Calculated properties

crystal & symmetry & method & m_e* [m_e] \\
\hline
C24H26Cd2N4O10 & No. 2 & r2SCAN+rVV10 & 7.90 \\